First-principles data

Compound; Space group; Method; Result
RbAgCeF6; P312; r²SCAN+SOC; "VB spin splitting 28 meV; CB spin splitting 1 meV"
PaRb5Se5; C2/m, monoclinic; r²SCAN+SOC; "VB spin splitting 0.00 meV; k-linear spin-splitting coefficient of the valence band 0.00 eV Å; CB spin splitting 0.00 meV; spin-splitting coefficient α for conduction electrons 0.00 eV Å"
YTeI; Pmmn, orthorhombic; r²SCAN+SOC; "VB spin splitting 0.00 meV; k-linear spin-splitting coefficient of the valence band 0.00 eV Å; CB spin splitting 0.00 meV; spin-splitting coefficient α for conduction electrons 0.00 eV Å"
K2ClF6H; P-1, triclinic; r²SCAN+SOC; "VB spin splitting 0.00 meV; k-linear spin-splitting coefficient of the valence band 0.00 eV Å; CB spin splitting 0.00 meV; spin-splitting coefficient α for conduction electrons 0.00 eV Å"
C6H6IN; P32, trigonal; r²SCAN+SOC; "VB spin splitting 2 meV; CB spin splitting 17 meV"
CaAl2(CO3)2(OH)4·4H2O; P-1, triclinic; r²SCAN+SOC; "VB spin splitting 0.00 meV; k-linear spin-splitting coefficient of the valence band 0.00 eV Å; CB spin splitting 0.00 meV; spin-splitting coefficient α for conduction electrons 0.00 eV Å"
CaSrK2F6; P21/c, monoclinic; r²SCAN+SOC; "VB spin splitting 0.00 meV; k-linear spin-splitting coefficient of the valence band 0.00 eV Å; CB spin splitting 0.00 meV; spin-splitting coefficient α for conduction electrons 0.00 eV Å"
Cs3KOBr2; Immm; r²SCAN+SOC; "VB spin splitting 0.00 meV; k-linear spin-splitting coefficient of the valence band 0.00 eV Å; CB spin splitting 0.00 meV; spin-splitting coefficient α for conduction electrons 0.00 eV Å"
strontium selenate (SrSeO4); I41/a, tetragonal; r²SCAN+SOC; "VB spin splitting 0.00 meV; k-linear spin-splitting coefficient of the valence band 0.00 eV Å; CB spin splitting 0.00 meV; spin-splitting coefficient α for conduction electrons 0.00 eV Å"
Al11AgO17; Ama2, orthorhombic; r²SCAN+SOC; "VB spin splitting 3 meV; CB spin splitting 0.00 meV"
Sc2BiNa3Se6; C2/m, monoclinic; r²SCAN+SOC; "VB spin splitting 0.00 meV; k-linear spin-splitting coefficient of the valence band 0.00 eV Å; CB spin splitting 0.00 meV; spin-splitting coefficient α for conduction electrons 0.00 eV Å"
C16H16HgN2O8S2; P-1, triclinic; r²SCAN+SOC; "VB spin splitting 0.00 meV; k-linear spin-splitting coefficient of the valence band 0.00 eV Å; CB spin splitting 0.00 meV; spin-splitting coefficient α for conduction electrons 0.00 eV Å"
Al2S3; C2/m; r²SCAN+SOC; "VB spin splitting 0.00 meV; k-linear spin-splitting coefficient of the valence band 0.00 eV Å; CB spin splitting 0.00 meV; spin-splitting coefficient α for conduction electrons 0.00 eV Å"
Cs2CeAg2Se4; C2/m; r²SCAN+SOC; "VB spin splitting 0.00 meV; k-linear spin-splitting coefficient of the valence band 0.00 eV Å; CB spin splitting 0.00 meV; spin-splitting coefficient α for conduction electrons 0.00 eV Å"
AgBr4Cl; P-1, triclinic; r²SCAN+SOC; "VB spin splitting 0.00 meV; k-linear spin-splitting coefficient of the valence band 0.00 eV Å; CB spin splitting 0.00 meV; spin-splitting coefficient α for conduction electrons 0.00 eV Å"
SrCu4S3; Cmcm; r²SCAN+SOC; "VB spin splitting 0.00 meV; k-linear spin-splitting coefficient of the valence band 0.00 eV Å; CB spin splitting 0.00 meV; spin-splitting coefficient α for conduction electrons 0.00 eV Å"
SnZnAsP; R3m, rhombohedral; r²SCAN+SOC; "VB spin splitting 0.00 meV; CB spin splitting 19 meV; spin-splitting coefficient α for conduction electrons 1.2 eV Å"
Tl3Ba2PaS6; C2/m; r²SCAN+SOC; "VB spin splitting 0.00 meV; k-linear spin-splitting coefficient of the valence band 0.00 eV Å; CB spin splitting 0.00 meV; spin-splitting coefficient α for conduction electrons 0.00 eV Å"
InSe2; C2/m; r²SCAN+SOC; "VB spin splitting 0.00 meV; k-linear spin-splitting coefficient of the valence band 0.00 eV Å; CB spin splitting 0.00 meV; spin-splitting coefficient α for conduction electrons 0.00 eV Å"
SrThP2S8; P42/mbc; r²SCAN+SOC; "VB spin splitting 0.00 meV; k-linear spin-splitting coefficient of the valence band 0.00 eV Å; CB spin splitting 0.00 meV; spin-splitting coefficient α for conduction electrons 0.00 eV Å"
KMgIrH6; P312; r²SCAN+SOC; "VB spin splitting 130 meV; CB spin splitting 84 meV"
kieserite-type MgSeO4·H2O; C2/c; r²SCAN+SOC; "VB spin splitting 0.00 meV; k-linear spin-splitting coefficient of the valence band 0.00 eV Å; CB spin splitting 0.00 meV; spin-splitting coefficient α for conduction electrons 0.00 eV Å"
C12H8F6O3; P-1, triclinic; r²SCAN+SOC; "VB spin splitting 0.00 meV; k-linear spin-splitting coefficient of the valence band 0.00 eV Å; CB spin splitting 0.00 meV; spin-splitting coefficient α for conduction electrons 0.00 eV Å"
Pb(OH)Cl; Pnma; r²SCAN+SOC; "VB spin splitting 0.00 meV; k-linear spin-splitting coefficient of the valence band 0.00 eV Å; CB spin splitting 0.00 meV; spin-splitting coefficient α for conduction electrons 0.00 eV Å"
Pb2Ti4O9F2; C2/m; r²SCAN+SOC; "VB spin splitting 0.00 meV; k-linear spin-splitting coefficient of the valence band 0.00 eV Å; CB spin splitting 0.00 meV; spin-splitting coefficient α for conduction electrons 0.00 eV Å"
Ba3Sc2UO9; P-3m1; r²SCAN+SOC; "VB spin splitting 0.00 meV; k-linear spin-splitting coefficient of the valence band 0.00 eV Å; CB spin splitting 0.00 meV; spin-splitting coefficient α for conduction electrons 0.00 eV Å"
VPbF7; P-1, triclinic; r²SCAN+SOC; "VB spin splitting 0.00 meV; k-linear spin-splitting coefficient of the valence band 0.00 eV Å; CB spin splitting 0.00 meV; spin-splitting coefficient α for conduction electrons 0.00 eV Å"
Pb2CuO2H2Cl3; I41/acd, tetragonal; r²SCAN+SOC; "VB spin splitting 0.00 meV; k-linear spin-splitting coefficient of the valence band 0.00 eV Å; CB spin splitting 0.00 meV; spin-splitting coefficient α for conduction electrons 0.00 eV Å"
TcO3Cl; P21/c, monoclinic; r²SCAN+SOC; "VB spin splitting 0.00 meV; k-linear spin-splitting coefficient of the valence band 0.00 eV Å; CB spin splitting 0.00 meV; spin-splitting coefficient α for conduction electrons 0.00 eV Å"
CeY2UO8; Pmmm; r²SCAN+SOC; "VB spin splitting 0.00 meV; k-linear spin-splitting coefficient of the valence band 0.00 eV Å; CB spin splitting 0.00 meV; spin-splitting coefficient α for conduction electrons 0.00 eV Å"
ZrAgNaSe3; P21/m, monoclinic; r²SCAN+SOC; "VB spin splitting 0.00 meV; k-linear spin-splitting coefficient of the valence band 0.00 eV Å; CB spin splitting 0.00 meV; spin-splitting coefficient α for conduction electrons 0.00 eV Å"
Ga4SnO7; Pmn21; r²SCAN+SOC; "VB spin splitting 0.00 meV; CB spin splitting 16 meV; spin-splitting coefficient α for conduction electrons 0.20 eV Å"